Computed values

Ag2Na [Fd-3m] by r2SCAN meta-GGA → theoretical density 6.39 g/cm3, E_hull (compound itself excluded from the hull) -44 meV atom⁻¹, atomisation energy per atom 2.35 eV per atom, N(E_F) 0.27 per eV per atom
HgAs2O6 [P63/mcm] by r2SCAN meta-GGA → theoretical density 7.15 g/cm3, E_hull (compound itself excluded from the hull) -53 meV atom⁻¹, atomisation energy per atom 3.72 eV per atom
V2FeH6 [Fm-3m] by r2SCAN meta-GGA → theoretical density 4.69 g/cm3, atomisation energy per atom 3.18 eV per atom, N(E_F) 0.44 per eV per atom
In8RhZr2 [P4/mmm] by r2SCAN meta-GGA → theoretical density 8.30 g/cm3, E_hull (compound itself excluded from the hull) 21 meV atom⁻¹, atomisation energy per atom 3.63 eV per atom, N(E_F) 0.39 per eV per atom
Cl6CrPd [R3] by r2SCAN+U → theoretical density 3.20 g/cm3, E_hull (compound itself excluded from the hull) 15 meV atom⁻¹
Cl13Mn4Na2Ni [C2/m] by r2SCAN+U → theoretical density 2.78 g/cm3, E_hull (compound itself excluded from the hull) 31 meV atom⁻¹
Lu2VW2Si4 [P21/c] by DFT (PBE) → theoretical density 10.09 g/cm3, atomisation energy per atom 6.02 eV per atom, N(E_F) 0.49 per eV per atom
Rh3Te8 [R-3] by r2SCAN+rVV10 → theoretical density 8.19 g/cm3, E_hull (compound itself excluded from the hull) -19 meV atom⁻¹, atomisation energy per atom 3.82 eV per atom, N(E_F) 0.30 per eV per atom
As3Ti4 [I-43d] by r2SCAN meta-GGA → theoretical density 6.15 g/cm3, E_hull (compound itself excluded from the hull) 38 meV atom⁻¹, atomisation energy per atom 4.90 eV per atom, N(E_F) 0.84 per eV per atom
Cu2ZnSnS4 [I-4] by r2SCAN meta-GGA → theoretical density 4.60 g/cm3, E_hull (compound itself excluded from the hull) 3 meV atom⁻¹, atomisation energy per atom 3.60 eV per atom [measured: density = 4.6 g/cm³ (tetragonal)]
GaO6RbRu2 [P2_1/m] by r2SCAN+rVV10 → theoretical density 5.01 g/cm3, E_hull (compound itself excluded from the hull) 85 meV atom⁻¹, atomisation energy per atom 4.91 eV per atom, N(E_F) 0.22 per eV per atom
ZrNiP [Pnma] by DFT (PBEsol) → theoretical density 7.26 g/cm3, N(E_F) 0.48 per eV per atom